Crystal	Space group	Case	Method	Result
hexagonal Sc3Ru2PdSn3	P-62m, #189	-	r2SCAN	minimum Pd–Sn interatomic distance 2.73 angstrom; minimum Ru–Sn interatomic distance 2.74 angstrom; minimum Sc–Ru interatomic distance 2.89 angstrom
tetragonal B2AsP	P-4m2, #115	Be substituting for B, optimal growth conditions for forming the defect	r2SCAN with HSE06 band edges	midgap formation energy 0.85 eV
hexagonal SrLiAs	P63/mmc, #194	-	PBEsol	ΔEf -1.0 eV/atom
hafnon (HfSiO4)	-	complex of F substituting for O and Ti substituting for Hf	r2SCAN	(+/0) thermodynamic transition level above the valence band edge 2.86 eV; (0/-) thermodynamic transition level above the valence band edge 5.06 eV; (-/3-) thermodynamic transition level above the valence band edge 5.74 eV